Tl3CrO4 (Imm2) | r²SCAN+U | crystallographic density D_x 7.84 g/cc | energy above the convex hull of competing phases 20 meV/atom | density of states at the Fermi level 0.10 per eV per atom
TiTa2WN4 (P-6m2) | r²SCAN | crystallographic density D_x 13.00 g/cc | cohesive energy per atom 7.12 eV/atom | density of states at the Fermi level 0.16 per eV per atom
TaPt2 (Immm) | r²SCAN+rVV10 | crystallographic density D_x 20.22 g/cc | energy above the convex hull of competing phases 11 meV/atom | cohesive energy per atom 7.67 eV/atom | density of states at the Fermi level 0.49 per eV per atom
Zn3S2Cl2 (C2) | r²SCAN | crystallographic density D_x 3.57 g/cc | cohesive energy per atom 2.94 eV/atom
NiAl2O4 (Imma) | PBE | crystallographic density D_x 4.39 g/cc | energy above the convex hull of competing phases 66 meV/atom | cohesive energy per atom 5.74 eV/atom; vs measured: NiAl2O4 (cubic, Fd-3m): density 4.45 g/cm³ (theoretical density)
Cs3Cd2Cl7 (I4/mmm) | r²SCAN+rVV10 | crystallographic density D_x 3.90 g/cc | energy above the convex hull of competing phases -1 meV/atom | cohesive energy per atom 3.13 eV/atom
NpPd2Ge2 (I4/mmm), no spin | r²SCAN | crystallographic density D_x 10.93 g/cc | cohesive energy per atom 4.28 eV/atom | density of states at the Fermi level 1.542 per eV per atom
potassium hexachloromanganate(IV) (Fm-3m) | r²SCAN+U | crystallographic density D_x 2.51 g/cc | energy above the convex hull of competing phases -31 meV/atom; vs measured: density 2.56 g/cm³ (K2PtCl6 type, powder, X-ray density)